DFT results

## Ti3AlC (Pm-3m)
r2SCAN results
cell volume (Z = 1): 72.36 Å³

## rubidium magnesium selenide (Rb2MgSe2) (Ibam)
r2SCAN+rVV10 results
volume of the conventional unit cell: 662.8 Å³
number of formula units Z: 4
volume per atom: 33.14 Å³

## Co-Fe compound Co3Fe (Pm-3m)
PW91 results
unit cell volume (Z = 1): 44.69 Å³

## ZnIn2GeN4 (I-42m)
r2SCAN+rVV10 results
unit cell volume: 213.0 Å³
number of atoms in the cell: 16
volume per atom: 13.31 Å³

## spinel MgRh2O4
MACE-MPA-0 (machine-learned potential) results
volume of the conventional unit cell: 649.6 Å³
number of atoms in the cell: 56

## zirconium titanium fluoride (ZrTiF6) (Fm-3m)
r2SCAN results
remark: not the ground state
unit-cell volume: 546.5 Å³
number of atoms in the cell: 32

## magnesium nickel oxide (Mg4Ni3O8) (I4/mmm)
r2SCAN+U results
unit cell volume (Z = 2): 288.6 Å³
volume per atom: 9.620 Å³

## Cs2Al2N2S (C2/m)
r2SCAN results
volume of the unit cell (14 atoms): 291.9 Å³

## yttrium zirconium nitride (Y2ZrN3) (C2/m)
HSE06 results
unit cell volume: 161.4 Å³
number of formula units Z: 2

## KAlGeO4 (I-4)
LDA results
volume of the unit cell (14 atoms): 213.1 Å³

## zirconium aluminum indium nitride (Zr6Al2InN3) (Cmcm)
PBEsol results
cell volume V: 787.9 Å³
number of atoms in the cell: 48
volume per atom: 16.42 Å³

## tungsten ruthenium silicide (W2RuSi3) (P3)
r2SCAN results
unit cell volume: 668.2 Å³
number of atoms in the cell: 48